Computed values

Compound	Space group	Method	Remark	Result
MgZnO2	Cmmm	WC	-	unit cell volume 200.2 Å³; number of atoms in the cell 16; volume per atom 12.51 Å³
tetragonal intermetallic Hf4RhAu	P4/mmm	MACE-MPA-0 (machine-learned potential)	-	unit cell volume 117.4 Å³; number of atoms in the cell 6; volume per atom 19.56 Å³
L10 FeNi	-	CHGNet 0.3.0 (machine-learned potential)	-	unit cell volume (2 atoms) 22.38 Å³; volume per atom 11.19 Å³
SrIn	Fdd2	r2SCAN+rVV10	-	unit cell volume (64 atoms) 2160 Å³
Li4AgCl5	I4/mmm	PET-MAD-S 1.6 (machine-learned potential)	-	unit cell volume (20 atoms) 365.5 Å³; volume per atom 18.28 Å³
hexagonal manganese arsenide MnAs	P63/mmc	PET-OMat-S (machine-learned potential)	-	unit cell volume 63.28 Å³; number of formula units Z 2
trigonal PbVAsO6	P312	GGA-PBEsol	-	unit cell volume (Z = 1) 114.0 Å³
triclinic LiCuInAlTe2S2	P1	HSE	-	unit cell volume (8 atoms) 199.3 Å³
rhombohedral scandium hafnium tungsten nitride Sc16Hf15WN32	R-3m	r²SCAN	-	unit cell volume (hexagonal axes, 192 atoms) 2189 Å³
YInAlN3	P21	GGA-PBEsol	-	unit cell volume (12 atoms) 169.6 Å³; volume per atom 14.13 Å³
tetragonal cesium rubidium telluride Cs3RbTe2	P-4m2	GGA-PBEsol	-	unit cell volume 330.1 Å³; number of formula units Z 1; volume per atom 55.02 Å³
GeSi7	Cmm2	r²SCAN	-	unit cell volume (16 atoms) 344.5 Å³
trigonal titanium zirconium tungsten carbide Ti2Zr3WC3	P3m1	DFT-LDA	-	unit cell volume (Z = 1) 129.7 Å³
cubic SiF4	I-43m	PBE+D3	-	unit cell volume 168.6 Å³; number of formula units Z 2
Ti3Ga	Pmmn	r2SCAN+rVV10+SOC	-	unit cell volume 128.7 Å³; number of atoms in the cell 8; volume per atom 16.09 Å³
orthorhombic intermetallic Ba3SrPtBi2	Immm	r2SCAN+rVV10	-	unit cell volume (14 atoms) 587.6 Å³
triclinic Cd3ZnS3Te	P1	Stillinger-Weber (force field)	-	unit cell volume 204.8 Å³; number of atoms in the cell 8; volume per atom 25.60 Å³
trigonal tantalum niobium indium nitride Ta12Nb3In3N7	P-31m	r²SCAN	-	unit cell volume 730.0 Å³; number of atoms in the cell 50
tetragonal tantalum vanadium oxide TaVO5	I4mm	GGA-PBEsol	-	unit cell volume 237.7 Å³; number of formula units Z 2
tetragonal Ti2Rh2Co2ZnAl	P-4m2	r2SCAN+rVV10	-	unit cell volume 103.1 Å³; number of atoms in the cell 8; volume per atom 12.88 Å³
rhombohedral AgNO3	R-3c	GGA-PBE	-	unit cell volume (hexagonal axes) 416.7 Å³; number of formula units Z 6
hexagonal intermetallic HfNbMn3Fe	P63mc	r²SCAN	-	unit cell volume (12 atoms) 172.1 Å³
CuInP2S6	P31c	r2SCAN+rVV10	-	unit cell volume 420.0 Å³; number of atoms in the cell 20; volume per atom 21.00 Å³
cubic intermetallic FePt	Pm-3m	GGA-PBEsol	not the ground state	unit cell volume (2 atoms) 27.55 Å³